DFT results

Q: What does r2SCAN+rVV10 with HSE06 band edges give for a N dopant on a Te site in rhombohedral PbSnTe$_2$ (space group No. 160) (Wyckoff position 3a at (0, 0, 0.77), chemical potentials most favourable to the defect)?
A: The defect formation enthalpy with the Fermi energy at midgap is 2.41 eV.

Q: What does r2SCAN+U give for Mg14NiMnO16 (space group Pmmm) (at 600 K)?
A: The κ$_L$ along a is 14 W m-1 K-1, the κ$_L$ along b is 15 W m-1 K-1 and the lattice thermal conductivity κ$_l$ in the c direction is 13 W m-1 K-1.

Q: What does r2SCAN meta-GGA give for hole self-trapping in orthorhombic SrCuScS$_3$ (space group No. 63) (remark: no self-trapped carrier was found)?
A: The E$_{ST}$ is 0.00 eV.

Q: What does rSCAN give for orthorhombic MoMn$_2$AlB$_4$ (space group No. 47) (remark: doubtful: it includes the strain energy of another functional's geometry)?
A: The formation energy per atom is -0.40 eV atom⁻¹.

Q: What does r2SCAN+rVV10 with HSE06 band edges give for a native S interstitial in rhombohedral ordered Mg$_{0.2}$Cd$_{0.8}$S (space group No. 160)?
A: The (+/0) donor level above the valence band is 0.24 eV and the (+/0) donor level below the conduction band is 2.15 eV.

Q: What does r2SCAN+rVV10 give for CrSe3 (space group P21/m)?
A: The volume is 22.8 Å³/atom.

Task: estimate the r2SCAN+U result for triclinic Mg$_3$Mn$_3$O$_4$(BO$_3$)$_2$ (space group No. 1).
Answer: net spin moment 0.00 μ_B/atom

Task: estimate the SCAN+rVV10 result for rhombohedral ordered Sn$_{0.5}$Ge$_{0.5}$S$_{0.25}$Se$_{0.75}$ (space group No. 160) (remark: doubtful: the gap is so narrow that the bands may be inverted).
Answer: harmonic mean of the directional hole effective masses 0.343 m₀

Task: estimate the GGA-PBEsol result for tetragonal EuSrTi$_2$O$_6$ (space group No. 121) (ε$_{biax}$ = +1.5% in the (001) plane, all other strains zero).
Answer: N(E) within ~0.2 eV of E$_F$ 1.114 states/eV per atom, DOS spin polarization near E$_F$ 87.39 %, maximum local spin moment 6.441 Bohr magnetons, strain energy E$_s$ 6.080 meV atom⁻¹ and average of the two in-plane principal stresses (tension taken as positive) 5.808 GPa

Task: estimate the SevenNet-0+D3(BJ) (machine-learned potential) result for F (space group Cmce) (at 8 GPa) (remark: doubtful: it relaxed to a cell whose proportions differ from the given one's by over 8%).
Answer: volume 10.9 Å³/atom

Q: What does r2SCAN+rVV10 give for monoclinic SnSb$_3$Se$_6$ (space group No. 11)?
A: The DOS at the Fermi level is 0.31 per eV per atom.

Task: estimate the r2SCAN+U result for trigonal PrCoIrO$_6$ (space group No. 149).
Answer: energy separation to the next valence band of the same spin 0.07 eV